BaCa2MnCl8 (P2/m) by r²SCAN+U+rVV10 → energy above hull 68 meV/atom, density 2.74 g/cm³
lanthanum phosphinate (La(H2PO2)3) (P-1) by r²SCAN → energy above hull 48 meV/atom, cohesive energy 4.43 eV/atom, density 2.84 g/cm³
diindium pentatelluride (In2Te5) (I4/m) by r²SCAN+rVV10 → energy above hull 0.0 meV/atom, cohesive energy 2.85 eV/atom, density 5.97 g/cm³, formation energy with spin-orbit coupling -0.305 eV/atom; vs experiment: In2Te5 (phase not stated): formation enthalpy = -175.3 kJ/mol (298.15 K)
Sr2YbNbO6 (P21/c) by r²SCAN → energy above hull 0.0 meV/atom, cohesive energy 6.20 eV/atom, density 6.45 g/cm³, formation energy with spin-orbit coupling -3.308 eV/atom
C2H12Cl2N8O10Sr (P-1) by r²SCAN+rVV10 → energy above hull 604 meV/atom, cohesive energy 3.73 eV/atom, density 2.17 g/cm³
C18H34CoN4O14 (P-1) by r²SCAN+rVV10 → energy above hull 94 meV/atom, cohesive energy 4.57 eV/atom, density 1.59 g/cm³
CeMnO8P2 (P-3m1) by r²SCAN+U → energy above hull 94 meV/atom, density 4.14 g/cm³
LiZn(CO3)(OH) (Pmn21) by r²SCAN → energy above hull 0.0 meV/atom, cohesive energy 4.70 eV/atom, density 2.98 g/cm³
Cl8PuSrTl2 (P2/m) by r²SCAN+rVV10 → energy above hull 57 meV/atom, cohesive energy 3.74 eV/atom, density 4.94 g/cm³, formation energy with spin-orbit coupling -1.973 eV/atom
half-Heusler PbPdZr by r²SCAN → energy above hull 0.0 meV/atom, cohesive energy 4.84 eV/atom, density 10.07 g/cm³, formation energy with spin-orbit coupling -0.635 eV/atom
C12H8CoN4 (C2/c) by r²SCAN+rVV10 → energy above hull 239 meV/atom, cohesive energy 5.34 eV/atom, density 1.73 g/cm³
CFN2Y (Cmcm) by r²SCAN → energy above hull 17 meV/atom, cohesive energy 6.30 eV/atom, density 4.17 g/cm³
Cu6TaVS8 (P-4m2) by r²SCAN → energy above hull 0.0 meV/atom, cohesive energy 4.45 eV/atom, density 4.50 g/cm³, formation energy with spin-orbit coupling -0.719 eV/atom, cohesive energy with spin-orbit coupling 4.40 eV/atom
Gd3IO8 (Cmcm) by r²SCAN → energy above hull 0.0 meV/atom, cohesive energy 5.58 eV/atom, density 7.83 g/cm³, formation energy with spin-orbit coupling -2.564 eV/atom
KCuF3 (P4/mbm) by r²SCAN → energy above hull 0.0 meV/atom, cohesive energy 3.87 eV/atom, density 4.00 g/cm³
Li2Se4SiZn (Pc) by r²SCAN → energy above hull 0.0 meV/atom, cohesive energy 3.42 eV/atom, density 3.85 g/cm³